Simulation summary

At the vdW-DF2 level, NO3Br (Cmc21) shows a magnetic moment per formula unit of 0.00 μB.